Computed values

crystal & symmetry & theory & result \\
\hline
Al4 Ba2 Ga3 Zn1 & P$\bar{4}$m2, #115 & r2SCAN meta-GGA & ε$_{2}$ at 0.5 eV excluding the intraband (Drude) term 62; ε$_{2}$ at 0.75 eV excluding the intraband (Drude) term 36; ε$_{2}$ at 1 eV excluding the intraband (Drude) term 24; ε$_{2}$ at 1.25 eV excluding the intraband (Drude) term 18; ε$_{2}$ at 1.5 eV excluding the intraband (Drude) term 21; ε$_{2}$ at 2 eV excluding the intraband (Drude) term 29 \\
Ca8 Pt2 Rh3 & Cmmm, #65 & r2SCAN meta-GGA & ε$_{2}$ at 3 eV excluding the intraband (Drude) term 6.8; ε$_{2}$ at 5 eV excluding the intraband (Drude) term 4.9 \\
As2 Ba2 Sb1 & P4/mbm, #127 & r2SCAN+rVV10 & ε$_{2}$ at 0.5 eV excluding the intraband (Drude) term 20; ε$_{2}$ at 0.75 eV excluding the intraband (Drude) term 21; ε$_{2}$ at 1 eV excluding the intraband (Drude) term 29; ε$_{2}$ at 1.25 eV excluding the intraband (Drude) term 18; ε$_{2}$ at 1.5 eV excluding the intraband (Drude) term 15; ε$_{2}$ at 2 eV excluding the intraband (Drude) term 11 \\
In1 Ir1 Zr6 & R$\bar{3}$, #148 & r2SCAN meta-GGA & ε$_{2}$ at 3 eV excluding the intraband (Drude) term 14; ε$_{2}$ at 5 eV excluding the intraband (Drude) term 9.4 \\
Au3 Zn7 & C2/m, #12 & r2SCAN meta-GGA & ε$_{2}$ at 3 eV excluding the intraband (Drude) term 6.7; ε$_{2}$ at 5 eV excluding the intraband (Drude) term 3.4 \\
Al4 Cu1 Pd3 & R3, #146 & r2SCAN meta-GGA & ε$_{2}$ at 0.5 eV excluding the intraband (Drude) term 10; ε$_{2}$ at 0.75 eV excluding the intraband (Drude) term 22; ε$_{2}$ at 1 eV excluding the intraband (Drude) term 32; ε$_{2}$ at 1.25 eV excluding the intraband (Drude) term 29; ε$_{2}$ at 1.5 eV excluding the intraband (Drude) term 25; ε$_{2}$ at 2 eV excluding the intraband (Drude) term 16 \\
Au2 Ca1 Mg9 & I4$_{1}$/amd, #141 & r2SCAN meta-GGA & ε$_{2}$ at 0.5 eV excluding the intraband (Drude) term 121; ε$_{2}$ at 0.75 eV excluding the intraband (Drude) term 73; ε$_{2}$ at 1 eV excluding the intraband (Drude) term 61; ε$_{2}$ at 1.25 eV excluding the intraband (Drude) term 39; ε$_{2}$ at 1.5 eV excluding the intraband (Drude) term 28; ε$_{2}$ at 2 eV excluding the intraband (Drude) term 13 \\
ZrAgZn10 & Pmmm & r2SCAN meta-GGA & ε$_{2}$ at 3 eV excluding the intraband (Drude) term 24; ε$_{2}$ at 5 eV excluding the intraband (Drude) term 5.6 \\
YScHf2As4 & P2/m & r2SCAN meta-GGA & ε$_{2}$ at 0.5 eV excluding the intraband (Drude) term 12; ε$_{2}$ at 0.75 eV excluding the intraband (Drude) term 8.9; ε$_{2}$ at 1 eV excluding the intraband (Drude) term 6.0; ε$_{2}$ at 1.25 eV excluding the intraband (Drude) term 6.0; ε$_{2}$ at 1.5 eV excluding the intraband (Drude) term 6.5; ε$_{2}$ at 2 eV excluding the intraband (Drude) term 8.1 \\
P4 Pt2 Sr3 & C2/m, #12 & r2SCAN meta-GGA & ε$_{2}$ at 0.5 eV excluding the intraband (Drude) term 13; ε$_{2}$ at 0.75 eV excluding the intraband (Drude) term 6.7; ε$_{2}$ at 1 eV excluding the intraband (Drude) term 7.7; ε$_{2}$ at 1.25 eV excluding the intraband (Drude) term 7.8; ε$_{2}$ at 1.5 eV excluding the intraband (Drude) term 9.3; ε$_{2}$ at 2 eV excluding the intraband (Drude) term 9.3 \\
Co1 P1 Rh1 & P4/nmm, #129 & r2SCAN meta-GGA & ε$_{2}$ at 3 eV excluding the intraband (Drude) term 16; ε$_{2}$ at 5 eV excluding the intraband (Drude) term 9.2 \\
Ti3SiN & Cmcm & r2SCAN meta-GGA & ε$_{2}$ at 3 eV excluding the intraband (Drude) term 14; ε$_{2}$ at 5 eV excluding the intraband (Drude) term 9.3 \\